TiAl$_4$O$_8$ (C2/m, #12) by GW (G₀W₀@r²SCAN) -> calculated bandgap energy 5.2 eV
ordered Ge$_{0.25}$Si$_{0.75}$O$_2$ (P-4, #81) by DFT-r2SCAN -> calculated bandgap energy 5.9 eV
LuCoSi (P4/nmm) by PBEsol+SOC -> calculated bandgap energy 0.0 eV
Hf2TaSe3Te3 (P3m1), -4.5% biaxial strain in the (0001) plane by DFT (LDA) -> calculated bandgap energy 0.0 eV
AuYBa$_2$O$_6$ (Fm-3m, #225) by DFT-HSE06 -> calculated bandgap energy 3.4 eV
Ca2Co2RhIr2B4 (Fmmm) by DFT-r2SCAN -> calculated bandgap energy 0.0 eV
V$_2$TiC$_2$(11-20) slab (R-3m, #166), 10.3 Å film by DFT-HSE06 -> calculated bandgap energy 0.0 eV
PuK$_2$Cl$_4$F$_2$ (C2/m, #12) by DFT-HSE06 -> calculated bandgap energy 2.9 eV